Computed values

trigonal Ba₂SrAs₂ (space group P3̄m1, #164) ((0001)-plane biaxial strain: +1.5%) was studied in HSE06, where its calculated lowest direct band-gap energy E_dir equals 1.022 eV, its elastic strain energy equals 2.952 meV per atom and its mean in-plane stress (negative in compression) equals 0.874 GPa.

a-Hf-Nb-Sc-Zr-O (cation ratio Hf:Nb:Sc:Zr = 62:23:10:5) was studied in r2SCAN+rVV10 (remark: a learned potential made the glass; this method failed its lab check; its conductivities tend to be low), where its AF thermal conductivity at 300 K equals 0.836 W/m-K and its 300 K thermal diffusivity equals 0.339 mm²/s.

Sr2Cu4Ga3Ge (space group P-4m2) was studied in r2SCAN, where its worst-axis ρ0λ equals 45.1 ×10⁻¹⁶ Ω m².

La2Mg5Si3 (space group P4mm) was studied in PBEsol, where its D(E) averaged from about 0.4 eV below to about 0.4 eV above EF equals 0.428 states/eV per atom.

monoclinic Y₂C₃N₆ (space group C2/m, #12) ((001)-plane biaxial strain: -1.2%) was studied in PBEsol, where its elastic strain energy equals 2.129 meV per atom and its mean in-plane stress (negative in compression) equals -2.126 GPa.

Within r2SCAN with spin–orbit coupling, pavonite (AgBi₃S₅) (remark: The undoped crystal's own electrons and holes change the coefficient by 10 μV/K or more up to 10¹⁹ per cm³ at 600 K and up to 10²⁰ at 900 K, and the second set's often at heavier doping and lower temperature too. Those values, of which some even have their sign reversed, hang on the gap, and on giving electrons and holes the same relaxation time. r2SCAN usually makes a gap too narrow) is found to have an undoped conductivity-to-relaxation-time ratio in the third most conductive principal direction at 300 K of 0.00060 ×10¹⁸ per Ω m s, an undoped conductivity-to-relaxation-time ratio in the third most conductive principal direction at 600 K of 0.033 ×10¹⁸ per Ω m s and an undoped conductivity-to-relaxation-time ratio in the third most conductive principal direction at 900 K of 0.16 ×10¹⁸ per Ω m s.

Within PBEsol, Ag-site Pb in rhombohedral YAgAl₄Ge₂ (space group R3̄m, #166) (1 of 4 replaced) is found to have a D(E) averaged from about 0.4 eV below to about 0.4 eV above EF of 0.325 states/eV per atom.

Within r2SCAN, tetragonal Na₂Ca₂F₇ (space group P4̄m2, #115) is found to have an electron effective mass of 1.70 m₀.

Within r2SCAN, tetragonal ScMnAl₅ (space group P4/mmm, #123) is found to have a real permittivity ε′ at 633 nm of -1.1 and an ε2 at 633 nm of 20.

Within r2SCAN, tetragonal scheelite bismuth orthovanadate is found to have a Bi-projected ⟨ωph⟩ of 79 cm^-1, a V-projected ⟨ωph⟩ of 398 cm^-1 and an O-projected ⟨ωph⟩ of 397 cm^-1.

the (100) monoclinic Y₄C₇ surface (space group P2₁/c, #14) (top layer C, then C (out of YC), Y (out of YC), C, 2 Y, C, C (out of YC), Y (out of YC) and 2 C) was studied in r2SCAN, where its γ_surf equals 1.29 J/m².

a-Hf-Ti-W-O (cation ratio Hf:Ti:W = 50:33:17) was studied in r2SCAN+rVV10 (remark: a learned potential made the glass; this method failed its lab check; its conductivities tend to be low), where its harmonic (Allen-Feldman) thermal conductivity at 100 K equals 0.351 W/m-K, its harmonic (Allen-Feldman) thermal conductivity at 150 K equals 0.489 W/m-K, its harmonic (Allen-Feldman) thermal conductivity at 200 K equals 0.596 W/m-K, its harmonic (Allen-Feldman) thermal conductivity at 250 K equals 0.676 W/m-K, its harmonic (Allen-Feldman) thermal conductivity at 400 K equals 0.814 W/m-K and its harmonic (Allen-Feldman) thermal conductivity at 500 K equals 0.859 W/m-K.